Calculated properties

Calculations on palladium selenite in C2/m, no. 12 with r2SCAN+rVV10 and r2SCAN yield an electron Frohlich coupling of 1.02, an electron polaron binding of 61 meV, an electron polaron mass of 1.5 m_e and a mean longitudinal polar phonon of 61 meV.
Calculations on Cl replacing O in bismuth pyrotitanate in C2/m, no. 12 (8j site at (0.23, 0.33, 0.74)) with r2SCAN with HSE06 band edges (remark: further charges may be stable) yield an emission width at 300 K (hole capture at charge 0) of 0.63 eV.
With r2SCAN with spin–orbit coupling, we obtain for positive charge carriers (holes) in PbNb3S6 in P6_3/mcm, no. 193 (remark: The undoped crystal's own electrons and holes change the coefficient by 10 μV/K or more up to 10²¹ per cm³ at 300 K, up to 10²¹ at 600 K and up to 10²¹ at 900 K, and the second set's often at heavier doping and lower temperature too. Those values hang on the overlap, and on giving electrons and holes the same relaxation time. r2SCAN can close a real gap. HSE06 gives these bands no gap) a Seebeck coefficient at 600 K (doping 1e+18 per cm³) of 29 μV/K, a Seebeck coefficient at 600 K (doping 1e+19 per cm³) of 29 μV/K, a Seebeck coefficient at 600 K (doping 1e+20 per cm³) of 28 μV/K and a Seebeck coefficient at 600 K (doping 1e+21 per cm³) of 22 μV/K.
Calculations on RbUCl4 in C2/c, no. 15 with r2SCAN+U yield a hole mass (along c) of 0.18 m_e, a hole mass (normal to the bc plane) of 12 m_e and a hole mass (along b) of 19 m_e.
With r2SCAN+rVV10, we obtain for KYNb6Br18 in R3 a nearest neighbours (Nb–Br) of 2.59 Å, a nearest neighbours (Y–Br) of 2.78 Å and a nearest neighbours (K–Br) of 3.59 Å.
With r2SCAN, we obtain for Ni4Ga3Si in R3, no. 146 an interband ε2 (0.5 eV) of 9.0, an interband ε2 (0.75 eV) of 23, an interband ε2 (1 eV) of 31, an interband ε2 (1.25 eV) of 26, an interband ε2 (1.5 eV) of 21 and an interband ε2 (2 eV) of 25.
With r2SCAN with HSE06 band edges, we obtain for H replacing O in zirconia in Pca2_1, no. 29 (Wyckoff position 4a at (0.13, 0.43, 0.36), chemical potentials most favourable to the defect) (remark: further charges may be stable) a formation energy with Fermi level in mid gap of -0.77 eV.
Calculations on Nb2Te in P4/nmm (scheme: MBD-FI, parts: layers) with HSE06+TS yield an exfoliation energy in HSE06+TS of 67.0 meV/Å².
With r2SCAN, we obtain for Mg replacing Hf adjacent to La replacing Hf in o-hafnium oxide in Pca2_1, no. 29 (remark: the host may rearrange around Mg_Hf(+1)) a binding energy (positive if they attract) (La_Hf(-1) + Mg_Hf(+1) → La_Hf–Mg_Hf(0)) of 1.23 eV.
With r2SCAN+U+rVV10, we obtain for CrIrBr6 in C2 a field gradient Vzz (Cr) of 0.55 ×10²¹ V/m², a field gradient's asymmetry (Cr) of 0.05, a quadrupole coupling size (Cr) of 1.98 MHz and a highest NQR line (Cr) of 0.990 MHz.
Calculations on KPrS2 in R-3m, no. 166 with PBEsol yield a magnetic moment of 0.50 μB/atom.
With r2SCAN+rVV10, we obtain for PbZnCl4 in I4_1/amd, no. 141 an energy above hull of 41 meV/atom, a cohesive energy of 3.07 eV/atom, a density of 4.06 g/cm³ and a formation energy with spin-orbit coupling of -1.346 eV/atom.
With r2SCAN, we obtain for SrB2PtO6 in R-3 (+2% biaxial strain in the (11-20) plane) a lattice constant c of 17.24 Å, a density of 5.631 g/cm³, a mean distance to the nearest neighbour of 1.557 Å, a shortest distance from B to its first shell of neighbours of 1.376 Å, a longest distance from B to its first shell of neighbours of 1.384 Å and a strain normal to the (11-20) plane of -1.569 %.
Calculations on Mg3RhIn3 in P6_3/mmc, no. 194 with r2SCAN yield a states at the Fermi level of 0.37 per eV per atom.
Calculations on Gd6Co2Al in Immm, no. 71 with r2SCAN (remark: metallic, and in good metals electrons carry most of the heat) yield a bulk over shear modulus of 1.97, a longitudinal sound speed of 3.21 km/s, a transverse sound speed of 1.77 km/s, a mean sound speed of 1.97 km/s, a Debye temperature of 198 K and a minimum lattice thermal conductivity of 0.43 W/(m K).
Calculations on rutile SnO2 in P42/mnm with PBE+D3 (remark: the highest polar mode's) yield a TO phonon at Γ of 569 cm⁻¹.
Calculations on ThTiO4 in I41/amd with TASK yield a computed excess of the least direct gap over the band gap in TASK of 0.22 eV.
Calculations on K2BeO2 in P2_1/c, no. 14 with r2SCAN yield a mean phonon frequency (K) of 134 cm-1, a mean phonon frequency (Be) of 716 cm-1 and a mean phonon frequency (O) of 368 cm-1.
Calculations on Nb6NiAl2 in P-62m, no. 189 with r2SCAN yield a plasma frequency of 2.85 eV, a rms Fermi velocity of 2.78 ×10⁵ m/s, a resistivity times mean free path of 18.1 ×10⁻¹⁶ Ω m², a lowest plasma frequency of 2.02 eV, a highest plasma frequency of 4.02 eV and a resistivity times mean free path along best axis of 9.94 ×10⁻¹⁶ Ω m².
Calculations on La2Ni4AlSn3 in P-4m2, no. 115 with r2SCAN yield a reflectance (450 nm) of 43 %, a reflectance (550 nm) of 43 %, a reflectance (633 nm) of 47 % and a reflectance (650 nm) of 48 %.
With r2SCAN with HSE06 band edges, we obtain for a Si vacancy in La3AgSiSe7 in P6_3, no. 173 a transition level above valence band (-2/-4) of 1.66 eV and a transition level below conduction band (-2/-4) of 0.70 eV.
With r2SCAN, we obtain for Ni6Zn5In in Immm, no. 71 a wavelength (dip in reflectance) of 400 nm and a reflectance (dip in reflectance) of 30 %.
With PBEsol+DMFT, we obtain for PdSn4 in Ccce, no. 68 (uniaxially strained by +1% along [100]) a largest lasting moment of a d shell in the paramagnet of 0.009 μB, a largest instantaneous moment of a d shell of 0.725 μB and a mass enhancement of the quasiparticles of 1.004.
With r2SCAN+rVV10, we obtain for R-3m NaHoS2(0001) on Fm-3m CeO2(111) a work of separation of 0.544 J/m², a shortest distance across of 2.62 Å and an interface dipole of -1.61 eV.
Calculations on Nb3I7Br in Cm, no. 8 with r2SCAN+rVV10 yield a volume of 31.6 Å³/atom.
With r2SCAN, we obtain for Bi2GeO5 in Cm a bulk modulus of 46 GPa.
Calculations on NaY(PO4)F in C2/m, no. 12 with r2SCAN yield a mean Bader charge (Na) of 0.90 e, a mean Bader charge (Y) of 2.37 e, a mean Bader charge (P) of 3.88 e, a mean Bader charge (O) of -1.58 e and a mean Bader charge (F) of -0.84 e.
Calculations on Ti4MoWAl6 in C2/m, no. 12 with PBEsol (remark: without LO-TO splitting) yield a highest zone-center phonon of 366 cm-1.
With r2SCAN+rVV10, we obtain for BaZnSbF in P4/nmm, no. 129 a density of 6.02 g/cm³, an energy above competing phases of -27 meV/atom and a cohesive energy of 3.93 eV/atom.
Calculations on a (01-18)-oriented surface of silver aluminum selenide in R-3m, no. 166 (terminated by Se over AgAl, from the bulk band edges) with HSE06 yield a surface electron affinity of 4.81 eV.
Calculations on strontium bismuth tantalate in Cmc2_1, no. 36 with r2SCAN+rVV10 yield a highest phonon frequency of 952 cm-1.
With r2SCAN, we obtain for Ca3Co4Si4 in I-43m, no. 217 a field gradient Vzz (Ca) of -6.87 ×10²¹ V/m², a field gradient's asymmetry (Ca) of 0.00, a quadrupole coupling size (Ca) of 6.78 MHz, a highest NQR line (Ca) of 1.45 MHz, a field gradient Vzz (Co) of -1.05 ×10²¹ V/m² and a field gradient's asymmetry (Co) of 0.00.